When InSe3Te (P2_1/m) is calculated with HSE06 + SOC, the electrical conductivity per relaxation time σ/τ of the undoped material at 300 K is 34 ×10¹⁸ per Ω m s, the electrical conductivity per relaxation time σ/τ of the undoped material at 600 K is 34 ×10¹⁸ per Ω m s and the electrical conductivity per relaxation time σ/τ of the undoped material at 900 K is 35 ×10¹⁸ per Ω m s.